{"compound": "FeMn5", "space_group": "P4/mmm", "method": "DFT (PBEsol)", "remark": "doubtful", "volumetric mass density [g cm⁻³]": 8.748, "mean nearest-neighbour (NN) spacing [Å]": 2.451, "unit cell dimension a [Å]": 2.458, "c [Å]": 10.38, "average distance from the Mn site to its 12 nearest neighbors [Å]": 2.455}
{"compound": "In2GaNpCl6", "space_group": "R3", "method": "r2SCAN+rVV10", "computed direct gap E_g^dir [eV]": 1.89, "computed band gap with SOC [eV]": 1.73}
{"compound": "Ba2Sc2O5", "space_group": "Pnma", "system": "at 300 K", "method": "r2SCAN meta-GGA", "lattice heat conductivity [W/mK]": 2.9, "lattice thermal conductivity κ_l in the absence of isotopic disorder [W/mK]": 2.9, "lattice thermal conductivity at a grain size of 100 nm [W/mK]": 2.1, "lattice heat diffusivity [mm²/s]": 1.4, "C_V [MJ/(m³ K)]": 2.12, "heat-capacity-weighted anharmonic linewidth-to-frequency ratio in percent": 3.5}
{"compound": "Ruddlesden-Popper barium orthoplumbate", "space_group": "I4/mmm", "method": "r2SCAN meta-GGA", "lowest ω_opt(Γ) (< 0 if imaginary) [1/cm]": 72.08, "orientationally averaged electronic relative permittivity ε_r,∞": 4.630, "polarization-averaged long-wavelength refractive index": 2.152}
{"compound": "SrLa2Mg", "space_group": "P4mm", "method": "r2SCAN meta-GGA", "intensity reflection coefficient at 450 nm [%]": 63, "intensity reflection coefficient at 550 nm [%]": 64, "intensity reflection coefficient at 633 nm [%]": 65, "intensity reflection coefficient at 650 nm [%]": 65}
{"compound": "HgBiOTe", "space_group": "C2", "method": "DFT (PBEsol)", "lowest ω_opt(Γ) (< 0 if imaginary) [1/cm]": 10.34}
{"compound": "AuTc(PO4)2", "space_group": "P-1", "method": "r2SCAN meta-GGA", "total magnetic moment per atom [μB/atom]": 0.2}
{"compound": "Ba2LuInSe5", "space_group": "Cmc2_1", "method": "r2SCAN+rVV10 and r2SCAN", "second-order elastic constant C44 [GPa]": 20.8, "second-order elastic constant C55 [GPa]": 33.9, "second-order elastic constant C66 [GPa]": 26.2}
{"compound": "MgCd4S5", "space_group": "R3m", "system": "-2.4% biaxial strain in the (11-20) plane", "method": "PET-MAD-S 1.6 (machine-learned potential)", "V/N [Å³/atom]": 24}
{"compound": "Y2Ir2Cu", "space_group": "Immm", "system": "-3% uniaxial strain along [010]", "method": "r2SCAN meta-GGA", "distance from yttrium to the furthest atom in its first coordination sphere [Å]": 3.562, "mean transverse strain ε_trans [%]": 1.185}
{"compound": "Mg17Al11Si", "space_group": "Cm", "method": "r2SCAN meta-GGA", "plasma frequency ω_p [eV]": 3.87, "rms electron group velocity at E_F [×10⁵ m/s]": 6.19, "ρ·λ [×10⁻¹⁶ Ω m²]": 22.7, "lowest Drude plasma frequency [eV]": 3.80, "maximum plasma frequency [eV]": 3.93, "ρλ product along the best axis [×10⁻¹⁶ Ω m²]": 21.7}
{"compound": "La4PdAg3", "space_group": "Pmm2", "system": "neutral Ag vacancy (site 1 of 3), 32-atom cell", "method": "r2SCAN meta-GGA", "mean outward relaxation of the nearest neighbours around the defect [Å]": -0.040, "maximum atomic displacement in the host lattice [Å]": 0.122}
{"compound": "distrontium copper trioxide", "space_group": "Immm", "method": "r2SCAN meta-GGA", "single-axis rms displacement u_rms (Sr, 298 K) [Å]": 0.073, "single-axis rms displacement u_rms (Cu, 298 K) [Å]": 0.069, "single-axis rms displacement u_rms (O, 298 K) [Å]": 0.083}
{"compound": "vacancy-ordered double perovskite Rb2TeCl6", "space_group": "Fm-3m", "method": "r2SCAN+rVV10", "shortest Te–Cl bond length [Å]": 2.54, "shortest Rb–Cl bond length [Å]": 3.59}
{"compound": "NaCaSb", "space_group": "F-43m", "method": "WC", "V/N [Å³/atom]": 33}
{"compound": "Zr2TiNi3PdAs4", "space_group": "Pm", "method": "r2SCAN meta-GGA", "second-order elastic constant C11 [GPa]": 212, "second-order elastic constant C12 [GPa]": 100, "second-order elastic constant C13 [GPa]": 92.8, "second-order elastic constant C22 [GPa]": 223, "second-order elastic constant C23 [GPa]": 106, "second-order elastic constant C33 [GPa]": 260}